## monoclinic KLiPu$_2$Cl$_8$ (space group P2/m)
r2SCAN+U results
quadrupole coupling size (Li): 0.111 MHz
highest NQR line (Li): 0.056 MHz

## PtPb (space group P63/mmc)
r2SCAN with the RPA's correction results
mean energy of a set of vacancies with the RPA's correction: 1.42 eV

## hexagonal La$_3$ZnGaSe$_7$ (space group P6$_3$), substitutional Ni impurity at the Zn site
r2SCAN+rVV10 with HSE06 band edges results
transition level above valence band (0/-1): 0.58 eV
transition level below conduction band (0/-1): 1.88 eV
transition level above valence band (-1/-2): 1.48 eV
transition level below conduction band (-1/-2): 0.97 eV

## tetragonal Ti$_3$Ru$_2$Pt (space group P4/mmm)
r2SCAN meta-GGA results
unscreened plasma energy of free electrons: 4.06 eV
least unscreened plasma energy over polarisations: 2.96 eV
lowest plasmon: 11.20 eV
sunlight absorbed by an opaque piece: 44 %
daylight through a 10 nm film: 18 %
width of hyperbolic range: 0.00 eV